## CdHgPBr (No. 25)
GGA-PBEsol results
conventional cell volume (4 atoms): 116.4 Å³

## Mg2NiS2O2 (No. 65)
PET-OMat-S (machine-learned potential) results
conventional cell volume: 193.6 Å³
number of formula units Z: 2

## Sc3CuAl3Si2 (No. 189)
MACE-MPA-0 (machine-learned potential) results
conventional cell volume (Z = 1): 150.3 Å³

## Mn4Ni3Al (Immm)
MACE-MPA-0 (machine-learned potential) results
remark: doubtful: it relaxed to a cell whose proportions differ from the given one's by over 8%
conventional cell volume: 185.4 Å³
number of formula units Z: 2

## PtNiSi2 (Pmc21)
GGA-PBE results
conventional cell volume (8 atoms): 110.2 Å³

## Sc3Te (No. 63)
GGA-PBEsol results
conventional cell volume: 364.8 Å³
number of formula units Z: 4

## Hf3Pb (No. 194)
SevenNet-0 (machine-learned potential) results
conventional cell volume: 180.1 Å³
number of formula units Z: 2
volume per atom: 22.51 Å³

## ZrGe2 (I4/mmm)
r²SCAN results
conventional cell volume (Z = 2): 108.6 Å³
volume per atom: 18.10 Å³